Calculated properties

WC gives Heusler Co2MnSn a magnetic moment per formula unit of 5.03 μB.
DFT-r2SCAN predicts that La3YTi4O14 [R-3m] has a magnetic moment per formula unit of 0.00 μB.
r2SCAN+rVV10 predicts that SnVS3Se [P3m1] (remark: another spin order may be lower) has a magnetic moment per formula unit of 1.04 μB.
DFT-r2SCAN predicts that LaAgH2 [Cmcm] has a magnetic moment per formula unit of 0.00 μB.
DFT-r2SCAN predicts that MgSO4 [I41/amd] has a magnetic moment per formula unit of 0.00 μB.
PBEsol+SOC predicts that BaMoF6 [R-3m] (remark: another spin order may be lower) has a magnetic moment per formula unit of 1.99 μB.
DFT-r2SCAN predicts that MgFeH4 [Cmcm] has a magnetic moment per formula unit of 0.00 μB.
DFT-PBE predicts that La2RuScO6 [I4/m] (remark: another spin order may be lower) has a magnetic moment per formula unit of 1.00 μB.
DFT-r2SCAN gives GeW2O6 [I4/mmm] a magnetic moment per formula unit of 0.00 μB.
r2SCAN+rVV10 predicts that FeCoB2 [Imma] (remark: another spin order may be lower) has a magnetic moment per formula unit of 1.72 μB.
DFT-r2SCAN gives CrMnCo4 [C2/m] a magnetic moment per formula unit of 6.51 μB.
DFT-PBEsol gives CoNiCu [C2] (remark: another spin order may be lower) a magnetic moment per formula unit of 2.16 μB.
DFT-r2SCAN predicts that Ca3RhBi3 [Cmce] has a magnetic moment per formula unit of 0.00 μB.
DFT-PBEsol predicts that MgNbFe2 [Fm-3m] (remark: another spin order may be lower) has a magnetic moment per formula unit of 0.70 μB.
WC gives La2Mn2O3Se2 [I4/mmm] a magnetic moment per formula unit of 0.00 μB.
r2SCAN+D4 predicts that N2S4O4 [P1] has a magnetic moment per formula unit of 0.00 μB.
DFT-r2SCAN predicts that UWB4 [Cmmm] has a magnetic moment per formula unit of 0.00 μB.
DFT-r2SCAN gives CsSc4Ir12Be2Ge2 [I4/mmm] a magnetic moment per formula unit of 0.00 μB.
r2SCAN+rVV10 gives MgAl2(CN2)4 [R-3m] a magnetic moment per formula unit of 0.00 μB.
DFT-PBEsol predicts that ZrScFe7 [Cm] (remark: another spin order may be lower) has a magnetic moment per formula unit of 13.00 μB.
DFT-r2SCAN predicts that HgIn2Te2 [Ibam] has a magnetic moment per formula unit of 0.00 μB.
vdW-DF2 gives BaFeSi4O10 [P4/ncc] (remark: in its own antiferromagnetic order) a magnetic moment per formula unit of 0.00 μB.
r2SCAN+rVV10 gives Pt3Pb2Te2 [Pmmn] a magnetic moment per formula unit of 0.00 μB.
r2SCAN+rVV10 gives AgCd7Sn8Sb8As8 [P1] a magnetic moment per formula unit of 0.00 μB.